Simulation summary

According to PBEsol+DMFT, magnesium vanadium oxide (Mg2V3O8) in P6_3mc, hexagonal (in the Mg2Mo3O8 lattice) has a Sommerfeld coefficient γ of 63.80 mJ/(mol K²).
At the PBEsol+DMFT level, nickel palladium zinc arsenide (NiPdZn2As2) in P-4m2, tetragonal (uniaxial strain ∥ [100]: -1.5%) shows a Sommerfeld coefficient γ of 5.412 mJ/(mol K²).